First-principles data

According to r²SCAN, BAlN2 (space group Pca21) has a unit cell volume (16 atoms) of 125.7 Å³ and a volume per atom of 7.853 Å³. At the PET-OMat-S+D3(BJ) (machine-learned potential) level, monoclinic CoIrSb<sub>2</sub>P<sub>2</sub> (space group Pc, No. 7) shows a conventional cell volume (Z = 2) of 206.7 Å³ and a volume per atom of 17.23 Å³. At the r²SCAN level, B2 RhGa (space group Pm-3m, No. 221) shows a cell volume V of 27.08 Å³ and a number of formula units Z of 1. According to MS2, cubic Ag<sub>2</sub>NiSn (space group Fm-3m, No. 225) has a unit-cell volume of 259.5 Å³ and a number of formula units Z of 4. According to r²SCAN+rVV10, rhombohedral CaPtCu<sub>2</sub> (space group R3m, No. 160) has a cell volume (hexagonal axes, 12 atoms) of 224.0 Å³. At the SevenNet-0 (machine-learned potential) level, CuAu-ordered GaP<sub>0.5</sub>As<sub>0.5</sub> (space group P-4m2, No. 115) shows a volume of the unit cell of 88.57 Å³ and a number of atoms in the cell of 4. According to r²SCAN, hexagonal Sr<sub>2</sub>PdIn<sub>3</sub> (space group P6<sub>3</sub>/mmc, No. 194) has a cell volume of 313.2 Å³ and a number of atoms in the cell of 12. At the GGA-PBEsol level, zinc blende mercuric selenide shows a unit cell volume of 232.0 Å³ and a number of formula units Z of 4. At the revTPSS level, CoMo (space group Pm-3m) shows a cell volume V of 26.40 Å³, a number of atoms in the cell of 2 and a volume per atom of 13.20 Å³. According to HSE, trigonal BaMg<sub>2</sub>Sb<sub>2</sub> (space group P-3m1, No. 164) has a cell volume (Z = 1) of 162.0 Å³ and a volume per atom of 32.40 Å³. According to r²SCAN, tetragonal PbSn<sub>4</sub>Te<sub>5</sub> (space group I4/mmm, No. 139) has a cell volume of 658.1 Å³, a number of atoms in the cell of 20 and a volume per atom of 32.91 Å³. According to GGA-PBEsol, tetragonal SiTi (space group I-4m2, No. 119) has a cell volume of 62.49 Å³ and a number of formula units Z of 2. According to rigid-ion Morse (force field), Ti2SnO6 (space group C2) (remark: doubtful) has a unit cell volume (18 atoms) of 372.7 Å³. At the HSEsol level, La2SnO (space group C2/c) shows a conventional cell volume of 438.6 Å³ and a number of formula units Z of 4. According to PET-OMat-S (machine-learned potential), B1 magnesium selenide has a volume of the unit cell (8 atoms) of 167.0 Å³. According to r²SCAN, AlTi2V2N3 (space group P63/mmc) has a unit cell volume (16 atoms) of 172.2 Å³. At the GGA-PBEsol level, tetragonal CaMgS<sub>2</sub> (space group P4/mmm, No. 123) shows a conventional cell volume (Z = 1) of 80.31 Å³. According to r²SCAN+rVV10, TiHf2NbC2 (space group Pm) has a unit cell volume (Z = 1) of 89.32 Å³ and a volume per atom of 14.89 Å³. According to optB86b-vdW, Ba2Sr2BiSbTe (space group P212121) has a cell volume V of 1069 Å³ and a number of formula units Z of 4. According to vdW-DF3-opt1, cubic KVCl<sub>6</sub> (space group F-43m, No. 216) has a volume of the conventional unit cell of 835.3 Å³ and a number of formula units Z of 4. According to SevenNet-l3i5 (machine-learned potential), monoclinic Li<sub>2</sub>CdSiS<sub>2</sub>Se<sub>2</sub> (space group Cc, No. 9) has a unit cell volume of 732.3 Å³ and a number of atoms in the cell of 32. At the SevenNet-0 (machine-learned potential) level, monoclinic Mn<sub>4</sub>Fe<sub>8</sub>CoNi (space group C2, No. 5) shows a cell volume of 301.7 Å³ and a number of atoms in the cell of 28. At the r²SCAN+D3(BJ) level, tetragonal Ca<sub>3</sub>YPt<sub>4</sub> (space group I4/mmm, No. 139) shows a unit-cell volume of 327.0 Å³ and a number of formula units Z of 2. At the GGA-PBEsol level, monoclinic Cs<sub>2</sub>Al<sub>2</sub>N<sub>2</sub>S (space group C2/m, No. 12) shows a volume of the unit cell (14 atoms) of 284.0 Å³.